| Formula | Symmetry | Theory | Result |
|---|---|---|---|
| C10H16N6O6 | P21/c | r2SCAN+rVV10 shifted to the HSE06 gap | index of refraction at 589 nm along a principal axis tilted 20° from a 1.53; refractive index for 589 nm light polarised parallel to the b-axis 1.71; refractive index at 589 nm at 45° to the c axis 1.79 |
| Rb2Hg2CrBr4 | I4/mmm | r2SCAN+rVV10 shifted to the HSE06 gap | n_o(589 nm) 2.32; refractive index at 589 nm for light polarized along c 3.77 |
| K₂OsCdH₆ | #164 | r2SCAN shifted to the HSE06 gap | n_o(589 nm) 1.81; refractive index at 589 nm for light polarized along c 2.17 |
| KAu₃SeS | #156 | r2SCAN+rVV10 shifted to the HSE06 gap | n_o(589 nm) 3.22; refractive index at 589 nm for light polarized along c 2.73 |
| AmAsO₄ | #88 | r2SCAN shifted to the HSE06 gap | n_o(589 nm) 1.92; refractive index at 589 nm for light polarized along c 1.93 |
| SrZnOSe | #62 | r2SCAN shifted to the HSE06 gap | n (E ∥ a, λ = 589 nm) 2.14; refractive index for 589 nm light polarised parallel to the b-axis 2.32; refractive index at 589 nm for light polarized along c 2.16 |
| Rb2ThBr2Cl4 | I4/mmm | r2SCAN+rVV10 shifted to the HSE06 gap | n_o(589 nm) 1.75; refractive index at 589 nm for light polarized along c 1.78 |
| FrAgThS₃ | #63 | r2SCAN+rVV10 shifted to the HSE06 gap | n (E ∥ a, λ = 589 nm) 2.48; refractive index for 589 nm light polarised parallel to the b-axis 2.28; refractive index at 589 nm for light polarized along c 2.48 |
| NaCaBiBr6 | P-31c | r2SCAN+rVV10 shifted to the HSE06 gap | n_o(589 nm) 2.08; refractive index at 589 nm for light polarized along c 2.05 |
| Ag₃AuIn₃O₈ | #2 | r2SCAN shifted to the HSE06 gap | refractive index at 589 nm at 56° to the c axis 2.13; refractive index at 589 nm in a direction 25° from the b axis 2.25; index of refraction at 589 nm along a principal axis tilted 38° from a 2.49 |
| MnIBr | P21/c | r2SCAN+U+rVV10 shifted to the HSE06 gap | refractive index at 589 nm nearly normal to the bc plane 2.09; refractive index for 589 nm light polarised parallel to the b-axis 2.14; refractive index at 589 nm at 3° to the c axis 2.15 |
| C₄H₁₀DyN₃O₁₂ | #2 | r2SCAN+rVV10 shifted to the HSE06 gap | refractive index at 589 nm in a direction 48° from the b axis 1.54; index of refraction at 589 nm along a principal axis tilted 25° from a 1.65; refractive index at 589 nm at 28° to the c axis 1.70 |